DFT results

compound  symmetry  case  theory  result
Sc3CuO  Cmcm, #63  -  isotropic Eliashberg theory in r²SCAN  isotropic Eliashberg Tc 1.6 K
SrPd4P2  P4_2/mnm, #136  -  isotropic Eliashberg theory in r²SCAN  isotropic Eliashberg Tc 0.5 K
Hf2Nb5Te2  I4/mmm, #139  spin-orbit: if heavy  Eliashberg theory (on r²SCAN's linear response, with PBEsol's spin-orbit correction)  isotropic Eliashberg Tc 3.3 K; anisotropic Eliashberg Tc (r2SCAN, with any spin-orbit correction) 3.6 K; electron-phonon coupling constant λ 0.67; logarithmic average phonon frequency ω_log in r2SCAN, including any spin-orbit correction 13.9 meV; Sommerfeld coefficient γ (r2SCAN, SOC-corrected where applicable) 22.20 mJ/(mol K²); clean-limit London penetration depth (r2SCAN, with any spin-orbit correction) 61 nm
Mo2AlC MAX phase  P6_3/mmc, #194  -  isotropic Eliashberg theory in r²SCAN  isotropic Eliashberg Tc 0.3 K
Ba2ZnGa7  P-4m2, #115  -  isotropic Eliashberg theory in r²SCAN  isotropic Eliashberg Tc 0.1 K
In2GaS4  Fd-3m  spin-orbit: if heavy  isotropic Eliashberg theory in r²SCAN  isotropic Eliashberg Tc 4.5 K